At the r²SCAN+rVV10 level, cubic aluminum(111) grown on orthorhombic disilicon dinitride oxide (100) shows a shortest distance across of 1.90 Å.
At the r²SCAN with spin–orbit coupling level, Li3SbSe4 in I-42m shows a valence split off energy of 0.38 eV, a valence spin splitting of 0.00 meV, a conduction spin splitting of 0.00 meV and a conduction spin splitting coefficient α of 0.12 eV Å.